## rhombohedral Al1 B6 N4 P3 (space group R3m, No. 160), -1.5% biaxial strain parallel to (0001)
GFN1-xTB (tight binding) results
calculated bandgap: 0.24 eV

## tetragonal Sc-Mg-Pt compound ScMg4Pt15 (space group P4/mmm, No. 123)
DFT (r2SCAN) results
calculated bandgap: 0.00 eV

## cubic KTaBr6 (potassium tantalum bromide) (space group F-43m, No. 216)
r2SCAN+rVV10 results
principal EFG component V_zz at the K site: 0.00 ×10²¹ V/m²
principal EFG component V_zz at the Ta site: 0.00 ×10²¹ V/m²
principal EFG component V_zz at the Br site: 19.1 ×10²¹ V/m²
(V_xx − V_yy)/V_zz at the Br site: 0.38
magnitude of C_Q(Br): 142 MHz
highest-frequency Br NQR line: 72.9 MHz

## rhombohedral RbPb2BiSe4 (rubidium lead bismuth selenide) (space group R3m, No. 160)
r2SCAN+rVV10 results
calculated bandgap: 0.64 eV

## orthorhombic Cu1 Pt1 Sb1 Se3 (space group P2_12_12_1, No. 19)
DFT (r2SCAN) results
shear modulus G: 22.5 GPa
modulus of elasticity: 58.9 GPa
Poisson's ratio σ: 0.31
ρ_calc: 7.64 g/cm^3
bulk modulus: 50.1 GPa
universal elastic anisotropy (A_U): 0.76

## cubic Ra2YRuO6 (radium yttrium ruthenium oxide) (space group Fm-3m, No. 225)
DFT (r2SCAN) results
energy above the convex hull: 0.0 meV atom⁻¹
E_coh per atom: 5.72 eV atom⁻¹
ρ_calc: 8.16 g/cm^3
energy of formation including the spin-orbit interaction: -2.680 eV atom⁻¹

## Pt2Mo-type VNi2
DFT (r2SCAN) results
superconducting gap parameter Δ: 0.040 meV
λ_L: 43 nm
ξ: 1500 nm
electronic specific heat coefficient γ including electron-phonon enhancement: 7.9 mJ/(K² mol of formula units)
N(E_F) for both spins: 0.81 per eV per atom
plasma frequency: 5.4 eV

## tetragonal Y-Rh-Au-Al compound Y2RhAu3Al4 (space group P-4m2, No. 115)
DFT (r2SCAN) results
electronic density of states N(E_F) with SO coupling: 0.53 per eV per atom

## orthorhombic La2Ti2O7 (lanthanum titanium oxide) (space group Cmc2_1, No. 36)
DFT (r2SCAN) results
Froehlich coupling parameter of the electron polaron: 4.04
electron polaron binding energy E_p: 274 meV
average energy of the polar longitudinal-optic modes: 66 meV

## cubic Mg-Rh-Sn compound MgRh2Sn (space group Fm-3m, No. 225)
DFT (r2SCAN) results
remark: metallic, and in good metals electrons carry most of the heat
K/G: 2.52
longitudinal wave speed c_L: 5.21 km/s
sound velocity v_T (shear mode): 2.66 km/s
average sound speed v_avg: 2.98 km/s
θ_D: 355 K
κ_min: 0.94 W m⁻¹ K⁻¹

## Fm-3m Ag(111) on Fd-3m Ca2Nb2O7(110)
r2SCAN+rVV10 results
remark: this method failed a lab check: work of separation
interfacial work of separation: 0.458 J m⁻²

## Zr2Ru3PtSi2Ge (space group Amm2)
PET-OMat-S (machine-learned potential) results
K_0: 194 GPa

## trirutile-type Bi2MgO6, holes
HSE06 with spin–orbit coupling results
maximum S²σ/τ at room temperature: 5.0 ×10¹⁰ W/(m K² s)
maximum S²σ/τ at 600 K: 13 ×10¹⁰ W/(m K² s)
maximum S²σ/τ at 900 K: 21 ×10¹⁰ W/(m K² s)

## anti-Ruddlesden-Popper Sr4P2O (space group I4/mmm)
r2SCAN with spin–orbit coupling results
S (undoped, τ ∝ 1/DOS, 900 K): -855 μV K⁻¹

## orthorhombic O3 Sb2 (space group Pccn, No. 56)
DFT (r2SCAN) results
hole mass along the b-axis: 0.94 mₑ
hole effective mass along a: 1.4 mₑ
hole effective mass along [001]: 1.6 mₑ

## cubic ordered Mg0.25Cd0.75Se (space group P-43m, No. 215)
r2SCAN+rVV10 results
cell volume per atom: 27.8 A^3/atom

## ZnGeN2 (space group R3m)
rev-vdW-DF2 results
minimum optical phonon frequency ω_min at the Γ point (imaginary modes negative): 121.0 cm^-1

## tetragonal Nb-Mo compound Nb5Mo3 (space group P4/mmm, No. 123)
DFT (PBEsol) results
elastic modulus C33: 367.9 GPa
elastic modulus C44: 56.53 GPa
Poisson's ratio from the Hill-averaged bulk and shear moduli: 0.345
polycrystalline P-wave velocity: 5.819 km/s
speed of sound (shear waves, polycrystal): 2.829 km/s
θ_D from elastic constants: 371.1 K

## Sr4AlNbO8 (space group P21/c)
DFT (r2SCAN) results
magnitude of C_Q(Nb): 18.8 MHz
highest-frequency Nb NQR line: 3.09 MHz

## hexagonal Ta-Ni-Rh compound TaNiRh (space group P6_3/mmc, No. 194)
DFT (r2SCAN) results
cell volume per atom: 13.8 A^3/atom

## orthorhombic Pt-Au-Ga compound Pt3Au2Ga8 (space group Cmmm, No. 65)
DFT (r2SCAN) results
volume-normalized absorption cross section of a small nanosphere in water (400–700 nm): 15 μm²/μm³
volume-normalized absorption cross section of a small nanosphere in water (700–1350 nm): 3.9 μm²/μm³

## rhombohedral Ni-Al compound NiAl (space group R-3, No. 148)
DFT (r2SCAN) results
worst-axis resistivity scaling figure of merit ρ_0 × λ: 35.3 ×10⁻¹⁶ Ω m²

## orthorhombic TbRhSb (terbium rhodium antimonide) (space group Pnma, No. 62)
DFT (r2SCAN) results
remark: metallic, and in good metals electrons carry most of the heat
K/G: 2.67
longitudinal wave speed c_L: 4.25 km/s
sound velocity v_T (shear mode): 2.13 km/s
average sound speed v_avg: 2.38 km/s
θ_D: 256 K
κ_min: 0.62 W m⁻¹ K⁻¹

## monoclinic As1 C1 Li2 O7 V1 (space group P2_1/m, No. 11)
r2SCAN shifted to the HSE06 gap results
direct absorption edge (α = 1 μm⁻¹): 3.60 eV
calculated offset of the absorption onset above the band gap: 0.42 eV
direct absorption edge (α = 10 μm⁻¹): 5.52 eV
absorption coefficient at 589 nm from direct transitions: 0.00 per μm
ideal solar cell efficiency η (thickness L = 0.5 μm, direct absorption): 0.7 %

## monoclinic Tl2CeNdS4 (thallium cerium neodymium sulfide) (space group P2/m, No. 10)
hybrid DFT (HSE06) results
remark: 4f levels left out
calculated min. direct gap: 2.46 eV

## rhombohedral Ba1 Ni1 O6 Se2 (space group R-3, No. 148)
r2SCAN+U results
cell volume per atom: 14.7 A^3/atom

## monoclinic La-Ni-Ga compound La3Ni4Ga2(100) (space group C2/m, No. 12), terminated by half a plane of La over Ni
DFT (r2SCAN) results
surface relaxation Δz of the outer La atoms (relative to the slab center, outward positive): -0.34 Å

## CsLi2(OH)3 (space group Cmcm)
hybrid DFT (HSE06) results
calculated min. direct gap: 5.80 eV

## Sr2Sb2O7 (space group Imma)
DFT (r2SCAN) results
Froehlich coupling parameter of the electron polaron: 1.82
electron polaron binding energy E_p: 108 meV
effective mass of the electron polaron: 0.47 mₑ
α_h: 4.31
hole polaron binding energy: 269 meV
polaronic hole mass: 6.6 mₑ

## tetragonal BaMg2V2O8 (barium magnesium vanadium oxide) (space group I4_1/acd, No. 142)
DFT (r2SCAN) results
shear modulus G: 53.7 GPa
modulus of elasticity: 135 GPa
Poisson's ratio σ: 0.26
ρ_calc: 4.24 g/cm^3
bulk modulus: 92.6 GPa
universal elastic anisotropy (A_U): 0.13

## Rb5AuCl4 (space group I4/mmm)
r2SCAN+rVV10 shifted to the HSE06 gap results
n_o(589 nm): 1.77
refractive index along the c axis at 589 nm: 1.73

## monoclinic Ba2 N15 Rb1(10-2) (space group P2/c, No. 13), terminated by N over N and Ba, from the bulk band edges
DFT (r2SCAN) results
E_vac − E_VBM: 5.81 eV